- KNaRhH5 (Cm): r²SCAN volume per atom 13.3 Å³/atom
- GaBAs2 (P-4m2), -1.2% biaxial strain in the (001) plane: GGA-PBE volume per atom 18.3 Å³/atom